Calculated properties

1. AgMgBaGe2 (I-4m2): r²SCAN plasma energy 4.0 eV, root mean square Fermi speed 0.74 ×10⁶ m/s, states of both spins at Fermi level 0.26 per eV per atom, electron phonon coupling lambda 0.25, transport electron phonon coupling 0.25, phonon energy below which half of the transport coupling lies 13 meV
2. Cu2TeCl2 (P-1): r2SCAN+SOC valence spin splitting 0.00 meV, valence spin splitting coefficient α 0.00 eV Å, conduction spin splitting 0.00 meV, conduction spin splitting coefficient α 0.00 eV Å
3. HfZrCo2Ni2In2 (P-4m2): HSE12s theoretical band gap 0.00 eV
4. Ni5Pd4Pt (P4/mmm): r²SCAN site moments (Pt) 0.39 μB
5. Cd3HgTe4 (P-4m2), tellurium monovacancy (VTe), site 2g at 0 0.5 0.13: DD-RSH-CAM transition level above valence band (+2/0) 0.69 eV, transition level below conduction band (+2/0) 0.75 eV
6. SnNbLa (P4/nmm): r²SCAN magnetisation 0.094 T, spin polarisation at Fermi level 38 %
7. InAgIrLa2 (P21/m): r²SCAN field gradient Vzz (Ag) 9.21 ×10²¹ V/m², field gradient's asymmetry (Ag) 0.62, field gradient Vzz (In) -15.4 ×10²¹ V/m², field gradient's asymmetry (In) 0.07, quadrupole coupling size (In) 288 MHz, highest NQR line (In) 48.0 MHz
8. In3P2As (P-4m2): GFN1-xTB (tight binding) lowest optical phonon at the zone centre (negative if imaginary) 29.86 cm⁻¹